Calculated properties

With HSE06, we obtain for monoclinic AgSr2AuO4 [C2/m] a magnetic moment per formula unit of 0.00 μB.